Pd4PtCu (space group P2/m, no. 10); r2SCAN; EFG V_zz (Cu) 0.97 ×10²¹ V/m²; copper electric field gradient (EFG) asymmetry parameter 0.15; unsigned quadrupole coupling constant (QCC) of Cu 5.18 MHz; highest-frequency Cu NQR line 2.60 MHz
ZrPdAuAl (space group P63mc); r2SCAN; EFG V_zz (Zr) -7.33 ×10²¹ V/m²; zirconium electric field gradient (EFG) asymmetry parameter 0.00; unsigned quadrupole coupling constant (QCC) of Zr 31.2 MHz; highest-frequency Zr NQR line 9.36 MHz; EFG V_zz (Pd) 0.54 ×10²¹ V/m²; palladium electric field gradient (EFG) asymmetry parameter 0.00